Calculated properties

Task: estimate the DFT (r2SCAN) result for intermetallic Y2Pt2Bi (P4/mbm).
Answer: free-carrier plasma frequency 4.72 eV, rms electron group velocity at E_F 6.51 ×10⁵ m/s, product of resistivity and mean free path 15.8 ×10⁻¹⁶ Ω m², lowest plasma frequency ω_p 3.66 eV, ω_p,max 6.34 eV and ρλ along the most favorable axis 9.76 ×10⁻¹⁶ Ω m²

Q: What does r2SCAN + spin-orbit coupling give for As1 Cl5 Tl2 (I4mm)?
A: The spin-splitting energy ΔE (VB) is 0.00 meV, the conduction-electron spin splitting is 1 meV and the conduction band spin splitting parameter α_c is 0.10 eV Å.

Task: estimate the DFT (r2SCAN) result for intermetallic HfZrZn2 (P4/mmm).
Answer: shear modulus G 53.5 GPa, modulus of elasticity 140 GPa, Poisson's ratio 0.31, theoretical density 9.24 g/cm3, inverse volume compressibility 120 GPa and universal anisotropic index 1.6

Q: What does DFT-PBEsol give for Li2PtO3 (lithium platinate) (C2/m)?
A: The conduction-band effective mass is 1.22 m₀.

Q: What does r2SCAN shifted to the HSE06 gap give for the potassium lithium beryllium hydride K3LiBe2H8 (P-3m1)?
A: The RI (long-wavelength limit) is 1.65, the electronic contribution to the dielectric constant is 2.72, the optical constant n at 589 nm is 1.68, the zero-frequency electronic birefringence Δn(0) is 0.016, the Δn at 589 nm is 0.018 and the constringence is 32.

Task: estimate the DFT (r2SCAN) result for Ag1 La1 O1 Te1 (P4/nmm).
Answer: Ag c-axis RMS displacement at 298 K 0.142 Å, √⟨u_⊥c²⟩ of Ag at 298 K 0.139 Å, La c-axis RMS displacement at 298 K 0.090 Å, √⟨u_⊥c²⟩ of La at 298 K 0.078 Å, O c-axis RMS displacement at 298 K 0.101 Å and √⟨u_⊥c²⟩ of O at 298 K 0.085 Å

Task: estimate the r2SCAN + spin-orbit coupling result for the francium potassium palladium fluoride FrK2PdF5 (P4/mbm).
Answer: bandgap (r2SCAN, SOC included) 2.62 eV

Q: What does DFT (r2SCAN) give for AuCu3-type ScIn3 (Pm-3m)?
A: The magnetic moment per atom is 0.00 μB/atom.

Task: estimate the r2SCAN+U+rVV10 result for the manganese iron chloride MnFe2Cl8 (C2/m).
Answer: electron density-of-states effective mass 12 m₀, electron effective density of states (Nc) at 300 K 1e+21 cm⁻³, gap to the next-higher conduction band in the same spin channel 0.02 eV, hole DOS effective mass 18 m₀, effective density of states in the valence band at 300 K 1.9e+21 cm⁻³ and E(VB) − E(VB−1) in the spin channel of the valence-band maximum 0.18 eV

Task: estimate the r2SCAN+rVV10 result for SnTeSe (Pmn21).
Answer: free-carrier plasma frequency 1.22 eV, rms electron group velocity at E_F 3.89 ×10⁵ m/s, product of resistivity and mean free path 136 ×10⁻¹⁶ Ω m², lowest plasma frequency ω_p 1.01 eV, ω_p,max 1.55 eV and ρλ along the most favorable axis 82.7 ×10⁻¹⁶ Ω m²

Q: What does r2SCAN+U give for Mn4O5(OH)3 (P1)?
A: The average volume per atom is 8.5 Å3/atom.

Task: estimate the HSE06 + spin-orbit coupling result for n-type conduction in barium gallium aluminum selenide BaGaAlSe4 (P4/nbm).
Answer: peak thermoelectric power factor per relaxation time at 300 K 2.6 ×10¹⁰ W/(m K² s)

Q: What does r2SCAN+rVV10 with HSE06 band edges give for fluorine incorporated on the sulfur sublattice in magnesium aluminum sulfide Mg2Al2S5 (P-3m1) (Wyckoff position 2d (1/3, 2/3, 0.81), most favorable growth conditions for the defect)?
A: The ΔE_f(q = +1) with the Fermi energy at the VBM is -1.17 eV and the ΔE_f(q = -1) with the Fermi energy at the VBM is 3.93 eV.

Q: What does DFT (r2SCAN) give for CaFe2As2 (calcium iron arsenide) (I4/mmm)?
A: The average spin moment m_s per Fe site including the moments it induces is 2.93 μB.

Q: What does r2SCAN+rVV10 shifted to the HSE06 gap give for HgZnCl2 (I4/mcm)?
A: The RI (long-wavelength limit) is 2.44, the electronic contribution to the dielectric constant is 5.95, the zero-frequency electronic birefringence Δn(0) is 1.496, the Δn at 589 nm is 0.398, the threshold energy for direct absorption of 1 per micrometer is 1.37 eV and the calculated absorption edge offset above E_g is 0.49 eV.

Q: What does SevenNet-0+D3(BJ) (machine-learned potential) give for K2 Sb1 Sc1 Te4 (P2/m)?
A: The average volume per atom is 33.0 Å3/atom.